Computed values

Q: What does PBE0 give for AuCuInGaTe2Se2 (P1)?
A: The unit cell volume is 218.8 Å³ and the number of formula units Z is 1.

Task: estimate the LDA result for AlC₂W₃ (P6₃/mmc).
Answer: volume of the conventional unit cell 144.7 Å³, number of formula units Z 2 and volume per atom 12.06 Å³

Q: What does vdW-DF2 give for Se₄Sn₂Sr (Fdd2)?
A: The unit-cell volume is 7605 Å³ and the number of atoms in the cell is 224.

Task: estimate the PBE result for C40 vanadium disilicide (P6₄22).
Answer: unit cell volume (Z = 3) 115.4 Å³

Q: What does HSE06 give for SbGaF6 (R-3)?
A: The unit cell volume (hexagonal axes, 24 atoms) is 379.3 Å³ and the volume per atom is 15.80 Å³.

Q: What does r2SCAN give for HfNiSi (Pnma)?
A: The volume of the conventional unit cell (Z = 4) is 173.0 Å³.

Task: estimate the r²SCAN-L result for orthorhombic barium iodide.
Answer: unit cell volume (12 atoms) 512.6 Å³

Q: What does HSE06 give for IrRu₆ (R3̄m)?
A: The unit cell volume (hexagonal axes) is 280.6 Å³, the number of formula units Z is 3 and the volume per atom is 13.36 Å³.

Q: What does r2SCAN give for TiAl₃ (titanium trialuminide) (I4/mmm)?
A: The cell volume V is 498.9 Å³, the number of atoms in the cell is 32 and the volume per atom is 15.59 Å³.

Task: estimate the rev-vdW-DF2 result for CdSe₂Zn (P3m1).
Answer: volume of the unit cell 106.1 Å³ and number of atoms in the cell 4

Q: What does PBEsol give for BMg₂ (P3̄m1)?
A: The volume of the unit cell is 94.41 Å³ and the number of atoms in the cell is 6.

Task: estimate the SevenNet-0 (machine-learned potential) result for HfNb₂O₆ (P4₂/mnm).
Answer: unit cell volume 224.7 Å³, number of formula units Z 2 and volume per atom 12.48 Å³

Q: What does PBE give for BaO₉Pb₂Ti₃ (Cmmm)?
A: The volume of the unit cell is 380.3 Å³ and the number of formula units Z is 2.

Q: What does rVV10 give for GaIY (P3̄m1)?
A: The cell volume V is 175.8 Å³ and the number of atoms in the cell is 6.

Q: What does r2SCAN give for Ga₂K₂O₂STe (Pmm2)?
A: The unit cell volume is 184.4 Å³, the number of atoms in the cell is 8 and the volume per atom is 23.05 Å³.

Task: estimate the PBE result for NbO₆Rb₂Ta (Pmm2).
Answer: cell volume V (10 atoms) 139.1 Å³